{"compound": "Ti₂Se₃Te", "space_group": "P6̄m2", "method": "HSEsol", "N(E) within ~0.4 eV of EF [states/eV per atom]": 0.282}